Compound & Symmetry & System & Functional & Result \\
\hline
ThRh4B4 & No. 137 & (101) surface, terminated by half a plane of Th2B2 over Rh & DFT (r2SCAN) & outward displacement of the outermost B atoms relative to the slab centre -0.37 Å; outward displacement of the outermost Th atoms relative to the slab centre -0.16 Å \\
Ge2SeS & Pmc21 & (010) surface, ending in Ge over S & r2SCAN+rVV10 & outward displacement of the outermost Ge atoms relative to the slab centre -0.51 Å \\
LaCrS3 & No. 62 & (100) surface, terminated by S over La & DFT (r2SCAN) & outward displacement of the outermost S atoms relative to the slab centre 0.09 Å \\
Cs3AlAs2 & P21/c & (001) surface, ending in Cs over Cs and As & r2SCAN+rVV10 & outward displacement of the outermost Cs atoms relative to the slab centre -0.02 Å \\